{"formula": "Sr7Al6HfO18", "sg": "R-3", "xc": "r²SCAN", "total magnetization [μB per formula unit]": 0.00}
{"formula": "monoclinic TaOCl2 (tantalum oxide dichloride)", "sg": "C2/m", "xc": "r²SCAN+D4", "net magnetic moment [μB per formula unit]": 0.00}
{"formula": "Ni3S4", "sg": "Fd-3m", "xc": "r²SCAN+D4", "magnetic moment per formula unit [μB]": 0.27}
{"formula": "hexagonal AlPdZr", "sg": "P-62m", "xc": "r²SCAN", "total magnetic moment per formula unit [μB]": 0.00}
{"formula": "Li3CrCl6", "sg": "C2/m", "xc": "r²SCAN+rVV10", "remark": "the magnetic order is undecided", "total spin moment [μB per formula unit]": 0.00}
{"formula": "orthorhombic FeK2O3", "sg": "Cmcm", "xc": "r²SCAN+U", "total magnetic moment [μB per formula unit]": 0.00}
{"formula": "trigonal S6Sn2Zr", "sg": "P-31m", "xc": "r²SCAN", "total spin moment per formula unit [μB]": 0.00}
{"formula": "KCuZrSe3", "sg": "Cmcm", "xc": "r²SCAN", "M_tot per f.u. [Bohr magnetons]": 0.00}
{"formula": "tetragonal DyNi4P3", "sg": "P4/mmm", "xc": "r²SCAN", "remark": "4f moments left out", "total magnetic moment [μB per formula unit]": 0.00}
{"formula": "NiCrO4", "sg": "Cmcm", "xc": "LDA", "remark": "other calculations of this phase find no net moment", "total magnetization [μB per formula unit]": 1.52}
{"formula": "RbBC8", "sg": "Pm", "xc": "r²SCAN+rVV10", "magnetic moment [μB/formula unit]": 0.00}
{"formula": "trigonal PtS6SnV", "sg": "P3m1", "xc": "LDA", "remark": "another spin order may be lower", "total magnetic moment [μB per formula unit]": 1.05}
{"formula": "orthorhombic Cu3Er2Si", "sg": "Pmm2", "xc": "r²SCAN", "remark": "4f moments left out", "net moment per formula unit [μB]": 0.00}
{"formula": "tetragonal FeMnPt2", "sg": "P4/mmm", "xc": "r²SCAN", "magnetic moment per formula unit [μB]": 3.69}
{"formula": "orthorhombic B3CoNi2", "sg": "Cmcm", "xc": "r²SCAN", "total magnetization [μB per formula unit]": 0.00}
{"formula": "trigonal Cl6NaRbTa", "sg": "P-31c", "xc": "r²SCAN+rVV10", "total magnetic moment [μB per formula unit]": 1.00}
{"formula": "tetragonal Bi4NbTi4", "sg": "I4/m", "xc": "GGA-PBEsol", "magnetic moment [μB per formula unit]": 0.00}
{"formula": "orthorhombic In4Sb2Te3", "sg": "Imm2", "xc": "r²SCAN+rVV10", "total magnetization [μB per formula unit]": 0.00}
{"formula": "tetragonal La2O6RuSc", "sg": "P4/mmm", "xc": "vdW-DF-C09", "remark": "doubtful", "total spin moment per formula unit [μB]": 0.00}
{"formula": "AgSCN", "sg": "C2/m", "xc": "r²SCAN+D4", "net moment per formula unit [μB]": 0.00}
{"formula": "MoSi2-type Zr2Pd", "sg": "I4/mmm", "xc": "r²SCAN", "total magnetic moment [μB per formula unit]": 0.00}
{"formula": "Ru2VGe", "sg": "Fm-3m", "xc": "r²SCANh", "remark": "in its own antiferromagnetic order", "net magnetic moment [μB/formula unit]": 0.00}
{"formula": "orthorhombic CrTe3Zn2", "sg": "Imm2", "xc": "GGA-PBE", "remark": "another spin order may be lower", "magnetic moment [μB per formula unit]": 4.00}
{"formula": "rhombohedral Ca2LaPt2", "sg": "R-3", "xc": "r²SCAN", "magnetic moment [μB per formula unit]": 0.00}